First-principles data

crystal  space group  system  functional  result
aluminate sodalite Cd4Al6O12Te(100) surface  -  top layer a half layer of Al, then 2 Cd, from the bulk band edges  HSE06  VBM depth below vacuum 8.25 eV
Cs2NaCoC6N6  Fm-3m  +1.2% biaxial strain in the (001) plane  r2SCAN  V/N 20.4 Å³/atom
CaSb2F8  C2  -  derived from diffusion Monte Carlo on cohesion (with LDA's fixed nodes) and from the RPA on formation and cohesion (on r2SCAN's orbitals)  RPA underestimate of E_coh 0.23 eV per atom
barium tantalum vanadium oxide BaTaVO6  P3, #143  -  r2SCAN  computed band gap Eg 2.91 eV
scandium aluminum telluride ScAlTe3  Cmc21, #36  -  HSE06+D3(BJ)  computed band gap Eg 1.38 eV
Mg2 O4 Si1(010) surface  Fddd, #70  11.6 Å thick film  PBEsol  surface electron affinity (EA) 3.62 eV
Pt0.952Mo0.048S2  P-3m1, #164  randomly substituted solid solution  r2SCAN+rVV10  mean separation between nearest-neighbor platinum and sulfur atoms 2.39 Å; mean separation between nearest-neighbor molybdenum and sulfur atoms 2.46 Å
Ge1 Si1 W1  P4/mmm, #123  -  PBEsol  lowest q = 0 optical phonon frequency ν_opt (minus sign if imaginary) 125.3 1/cm; phonon-limited in-plane resistivity ρab at 300 K 27.31 μΩ-cm; phonon-induced electrical resistivity in the c direction at 300 K 15.48 μΩ-cm; electron-phonon coupling strength λ 0.151; mean free path le of conduction electrons at 300 K 18.99 nm